SrSi7P10 [P1], P vacancy, 1a position (0.55, 0.16, 0.91), optimal growth conditions for forming this defect by r²SCAN with HSE06 band edges → formation energy with the Fermi level at midgap 1.19 eV
BaPt2S4 [P2_1/m] by r²SCAN → single-crystal elastic constant C44 16.2 GPa, single-crystal elastic constant C55 23.5 GPa, single-crystal elastic constant C66 32.1 GPa, single-crystal elastic constant C15 -10.1 GPa, single-crystal elastic constant C25 -13.0 GPa, single-crystal elastic constant C35 0.7 GPa
ZnAl4As4Se [R3m], hole carriers by r²SCAN+SOC → Seebeck coefficient at 900 K and a carrier concentration of 1e+18 cm⁻³ 634 uV/K, Seebeck coefficient at 900 K and a carrier concentration of 1e+19 cm⁻³ 438 uV/K, Seebeck coefficient at 900 K and a carrier concentration of 1e+20 cm⁻³ 253 uV/K, Seebeck coefficient at 900 K and a carrier concentration of 1e+21 cm⁻³ 116 uV/K
AgAl3Bi2Se2 [P-4m2] by HSE → a 4.289 Å, c 12.33 Å, ρ 5.597 g/cm3, mean nearest-neighbor separation 2.596 Å, minimum first-shell coordination distance d_min of Al 2.500 Å, distance from Al to its farthest first-shell neighbor 2.701 Å
La2Cr2B3 [P-3m1] by r²SCAN → ρ 5.36 g/cm3, energy relative to competing phases 326 meV per atom, cohesive energy 4.80 eV/atom, N(EF) 0.43 per eV per atom
Y2PtAl [P2_1/m] by r²SCAN → lightness (L*) 79, CIE a* -3, CIELAB yellow-blue coordinate b* 16, CIELAB chroma C* 16
Rh3SnB [P4/mbm] by r²SCAN → EFG tensor eigenvalue Vzz for Sn 20.1 ×10²¹ V/m², asymmetry parameter of the electric field gradient at Sn 0.16, EFG tensor eigenvalue Vzz for B 0.26 ×10²¹ V/m², asymmetry parameter of the electric field gradient at B 0.00, unsigned quadrupole coupling constant (QCC) of B 0.251 MHz, highest B NQR frequency 0.126 MHz
chalcopyrite silver gallium diselenide [I-42d], Ga antisite on the Se site by HSE (remark: further charges may be stable) → (3+/+) defect level above the top of the valence band 0.19 eV, (3+/+) defect level below the bottom of the conduction band 1.21 eV, (+/0) defect level above the top of the valence band 0.89 eV, (+/0) defect level below the bottom of the conduction band 0.51 eV, (0/−) defect level above the top of the valence band 1.23 eV, (0/−) defect level below the bottom of the conduction band 0.17 eV